Calculated properties

InO6Sc3 in R-3, #148 by PET-MAD-S 1.6 (machine-learned potential) => elastic constant C44 61.32 GPa, Poisson's ratio (Hill average) 0.286, longitudinal speed of sound in a polycrystal 7.326 km/s, transverse speed of sound in a polycrystal 4.009 km/s, elastic Debye temperature 571.7 K
Al2As5BGa2 in R3m, #160 by GFN1-xTB (tight binding) => elastic constant C44 26.93 GPa, Poisson's ratio (Hill average) 0.318, Vickers hardness (empirical estimate) 4.608 GPa, longitudinal speed of sound in a polycrystal 4.979 km/s, transverse speed of sound in a polycrystal 2.573 km/s, elastic Debye temperature 311.6 K